Calculated properties

TaRhSr2O6 in Fm-3m by r2SCAN meta-GGA (remark: has imaginary modes; without LO-TO splitting) -> top zone-centre optical mode 874 cm-1
Ga2AlB2N5 in Imm2 by HSE06 hybrid DFT -> strong optical absorption onset E_onset at 10 μm⁻¹ 5.566 eV, R(589 nm) 13.82 %, refractive index at a wavelength of 589 nm 2.183, absorption index k at 589 nm 0.000, refractive index at a wavelength of 193 nm 2.708, absorption index k at 193 nm 0.362
GaPtIrMn in I-4m2 by r2SCAN meta-GGA -> 400–700 nm absorption cross section per volume of a sphere in water in the small-particle limit 10 μm²/μm³, 700–1350 nm absorption cross section per volume of a sphere in water in the small-particle limit 3.6 μm²/μm³
Hg2CsBr5 in P2_1/m by r2SCAN+rVV10 -> stiffness matrix element C44 4.2 GPa, stiffness matrix element C55 5.8 GPa, stiffness matrix element C66 5.7 GPa, stiffness matrix element C15 -0.9 GPa, stiffness matrix element C25 -0.7 GPa, stiffness matrix element C35 -1.7 GPa
zinc selenide, Si_i migration, neutral by HSE06 hybrid DFT -> three-dimensional migration energy 0.66 eV
alpha-BaHfP2O8, Ba vacancy by r2SCAN with HSE06 band edges -> trap level E_t − E_v (2-/-) 2.10 eV, trap depth E_c − E_t (2-/-) 4.73 eV
V2SiTe4 in P2_1/c by r2SCAN+rVV10 -> in-plane hole mass 2.3 m₀, hole density-of-states effective mass 2.8 m₀, effective valence band density of states (300 K) 1.2e+20 cm⁻³, VB1–VB2 splitting in the spin channel of the VBM 0.00 eV, E_VBM − E_VBM(opposite spin) 0.06 eV
monoclinic zirconia in P2_1/c, Ca replacing Zr paired with Ta replacing Zr by PBE0 -> pairing energy for Ca_Zr′′ + Ta_Zr^• ⇌ (Ca_Zr-Ta_Zr)′ (> 0 is attractive) 0.51 eV, pairing energy for Ca_Zr′′ + Ta_Zr^× ⇌ (Ca_Zr-Ta_Zr)′′ (> 0 is attractive) 0.13 eV